Computed values

- ordered Rb0.5Na0.5MgSb (P4mm): r²SCAN+rVV10 ab-plane hole mass 0.40 mₑ, hole mass parallel to the c-axis 29 mₑ
- AuBa (Pnma): DFT-HSE06 electronic density of states near the Fermi level (within about 0.4 eV) 0.553 states/eV per atom
- Sc6AsSe5 (C2/m): DFT-r2SCAN per-atom electron population of the occupied Sc(3d) states 1.9, centre of gravity of the occupied Sc 3d states with respect to the Fermi energy -3.25 eV, per-atom electron population of the occupied As(4s) states 1.5, centre of gravity of the occupied As 4s states with respect to the Fermi energy -12.04 eV, per-atom electron population of the occupied As(4p) states 4.0, centre of gravity of the occupied As 4p states with respect to the Fermi energy -3.82 eV
- In4PdCe (Cmcm): DFT-r2SCAN crystal density 8.21 g/cm3
- Bi2KRb2Cl9 (P321): r²SCAN shifted to the HSE06 gap+SOC n∞ 1.90, clamped-ion dielectric permittivity ε(∞) 3.60, refractive index at 589 nm 2.00, long-wavelength birefringence 0.000, birefringence at a wavelength of 589 nm 0.003, Vd 10
- jeremejevite Al6B5O15F3: DFT-r2SCAN (remark: without LO-TO splitting) highest optical phonon frequency at Γ 1452 cm^-1
- Cu2Pd3Hf2 (C2/m): DFT-r2SCAN reflectance trough wavelength 510 nm, reflectance at the dip minimum 45 %
- RuCoFe14 (Cmmm): r²SCAN+SOC orbital moment per Co atom (M ∥ a) 0.067 μB, Co orbital moment for magnetization along the b axis 0.066 μB